Calculated properties

MACE-MPA-0 (machine-learned potential) run on Heusler TiCo2Sn [Fm-3m] finished: cell volume = 222.1 Å³, number of atoms in the cell = 16
r2SCAN+U run on CrO₃Ti [C2, #5] finished: cell volume (20 atoms) = 205.6 Å³
DFT (r2SCAN) run on Pd₃W [Pmmn, #59] finished: cell volume = 118.4 Å³, number of formula units Z = 2
DFT (r2SCAN) run on Tl2Sn2TaO5 [P2/c] finished: conventional cell volume (80 atoms) = 1384 Å³